| Formula | Space group | Case | Functional | Result |
|---|---|---|---|---|
| GeAs2Se4 | R-3m | interstitial Fe | the study of a defect (r2SCAN+rVV10, against HSE06's band edges) | defect formation enthalpy at mid-gap EF under the growth conditions most favourable to the defect 1.33 eV; interstitial formation energy at mid-gap (elemental reference) 0.72 eV |
| LiZn₃InS₅ | #1 | P_{S} center | the study of a defect (r2SCAN+rVV10, against HSE06's band edges, with one trapped carrier's self-interaction removed) | defect formation enthalpy at mid-gap EF under the growth conditions most favourable to the defect 0.34 eV |
| MgAs₂ | #98 | Mn_{As} center | the study of a defect (r2SCAN, against HSE06's band edges) | defect formation enthalpy at mid-gap EF under the growth conditions most favourable to the defect 2.54 eV |
| Ag2HgGeSe2S2 | C2 | Pb on Se's site | the study of a defect (r2SCAN+rVV10, against HSE06's band edges) | defect formation enthalpy at mid-gap EF under the growth conditions most favourable to the defect 1.66 eV |
| CuAlSeS | #24 | As_{Se} center | the study of a defect (r2SCAN, against HSE06's band edges) | defect formation enthalpy at mid-gap EF under the growth conditions most favourable to the defect 0.69 eV |
| gamma-YDS | - | Liᵢ center | the study of a defect (r2SCAN, against HSE06's band edges, with one trapped carrier's self-interaction removed) | defect formation enthalpy at mid-gap EF under the growth conditions most favourable to the defect 0.02 eV; interstitial formation energy at mid-gap (elemental reference) -1.26 eV |
| ZnIn₄P₄S | #160 | Caᵢ center | the study of a defect (r2SCAN, against HSE06's band edges) | defect formation enthalpy at mid-gap EF under the growth conditions most favourable to the defect 0.94 eV; interstitial formation energy at mid-gap (elemental reference) -2.02 eV |
| stannite-type copper zinc silicon selenide | - | Hᵢ center | the study of a defect (r2SCAN, against HSE06's band edges) | defect formation enthalpy at mid-gap EF under the growth conditions most favourable to the defect 1.92 eV |
| Ba₃TaAs₃O | #62 | Sn_{As} center | the study of a defect (r2SCAN+rVV10, against HSE06's band edges, with one trapped carrier's self-interaction removed) | defect formation enthalpy at mid-gap EF under the growth conditions most favourable to the defect 1.37 eV; ΔHf of the defect at EF = E_VBM + Eg/2 on its energetically preferred site, in its most favorable growth limit 1.37 eV |
| cubic lutetium digermanate | - | Cuᵢ center | the study of a defect (r2SCAN, against HSE06's band edges, with one trapped carrier's self-interaction removed) | defect formation enthalpy at mid-gap EF under the growth conditions most favourable to the defect 3.71 eV; copper interstitial defect formation energy relative to the pure element, with the Fermi level at midgap 3.71 eV |
| InAsS₃ | #36 | Agᵢ center | the study of a defect (r2SCAN+rVV10, against HSE06's band edges) | defect formation enthalpy at mid-gap EF under the growth conditions most favourable to the defect 0.81 eV; interstitial formation energy at mid-gap (elemental reference) 0.34 eV |
| Au₂(SeO₃)₂(SeO₄) | #36 | Ru_{Se} center | the study of a defect (r2SCAN+rVV10, against HSE06's band edges) | defect formation enthalpy at mid-gap EF under the growth conditions most favourable to the defect 0.77 eV |
| In₂AlSb₃ | #119 | Nᵢ center | the study of a defect (r2SCAN+rVV10, against HSE06's band edges, with one trapped carrier's self-interaction removed) | defect formation enthalpy at mid-gap EF under the growth conditions most favourable to the defect 3.99 eV; interstitial formation energy at mid-gap (elemental reference) 1.12 eV |
| delta′-strontium metasilicate | #14 | N_{O} center | the study of a defect (r2SCAN, against HSE06's band edges) | defect formation enthalpy at mid-gap EF under the growth conditions most favourable to the defect 1.24 eV |
| Mg₂Be₂As₂Te | #166 | Hᵢ center | the study of a defect (r2SCAN, against HSE06's band edges) | defect formation enthalpy at mid-gap EF under the growth conditions most favourable to the defect 1.54 eV |
| magnesium zirconium trioxide | #161 | Arᵢ center | the study of a defect (r2SCAN, against HSE06's band edges) | defect formation enthalpy at mid-gap EF under the growth conditions most favourable to the defect 6.62 eV; interstitial formation energy at mid-gap (elemental reference) 6.62 eV |